First-principles data

Compound	Space group	Case	Method	Change in total magnetic moment [Bohr magnetons]
TiGeO4	Cmmm	neutral Ti vacancy, Ti-rich	DFT (r2SCAN)	0.0